Simulation summary

We ran DFT (r2SCAN) on BaF (space group Fddd) and found that its average Bader volume per Ba atom is 48.7 Å3 and its average Bader volume per F atom is 17.4 Å3.

We ran DFT (r2SCAN) on Co7Ce2B3 (space group P6/mmm) and found that its average Bader volume per Ce atom is 17.3 Å3, its average Bader volume per Co atom is 11.6 Å3 and its average Bader volume per B atom is 8.1 Å3.

We ran r2SCAN+rVV10 on Bi3Mg6Sb (space group Cmc21) and found that its average Bader volume per Mg atom is 8.7 Å3, its average Bader volume per Bi atom is 61.2 Å3 and its average Bader volume per Sb atom is 58.0 Å3.

We ran DFT (r2SCAN) on HgCsF6 (space group C2/m) and found that its average Bader volume per Cs atom is 36.8 Å3, its average Bader volume per Hg atom is 12.5 Å3 and its average Bader volume per F atom is 16.8 Å3.